First-principles data

formula  symmetry  functional  result
TiNb3Ga2N2  P3m1  r²SCAN  mean Bader basin volume (Ti) 9.6 Å³; mean Bader basin volume (Nb) 14.1 Å³; mean Bader basin volume (Ga) 18.3 Å³; mean Bader basin volume (N) 10.3 Å³
C10H14Cl4N4Zn  C2/c  r2SCAN+rVV10  mean Bader basin volume (Zn) 12.4 Å³; mean Bader basin volume (C) 10.1 Å³; mean Bader basin volume (N) 14.8 Å³; mean Bader basin volume (H) 4.8 Å³; mean Bader basin volume (Cl) 33.5 Å³
DyPt2Si  Pnma  r²SCAN  mean Bader basin volume (Dy) 14.9 Å³; mean Bader basin volume (Pt) 21.5 Å³; mean Bader basin volume (Si) 11.6 Å³
ordered Hf0.25Ti0.75P  P3m1  r²SCAN  mean Bader basin volume (Hf) 12.9 Å³; mean Bader basin volume (Ti) 9.7 Å³; mean Bader basin volume (P) 21.7 Å³
C2H8Cl2N4NiS2  Cc  r2SCAN+rVV10  mean Bader basin volume (Ni) 12.8 Å³; mean Bader basin volume (C) 6.2 Å³; mean Bader basin volume (N) 16.0 Å³; mean Bader basin volume (H) 3.2 Å³; mean Bader basin volume (S) 28.0 Å³; mean Bader basin volume (Cl) 31.5 Å³
FrNaHgTe2  Cmme  r2SCAN+rVV10  mean Bader basin volume (Fr) 46.2 Å³; mean Bader basin volume (Na) 10.8 Å³; mean Bader basin volume (Hg) 33.2 Å³; mean Bader basin volume (Te) 53.6 Å³
La3Bi  Pm-3m  r2SCAN+rVV10  mean Bader basin volume (La) 28.7 Å³; mean Bader basin volume (Bi) 41.2 Å³
Ti8Se3  C2/m  r²SCAN  mean Bader basin volume (Ti) 14.4 Å³; mean Bader basin volume (Se) 22.5 Å³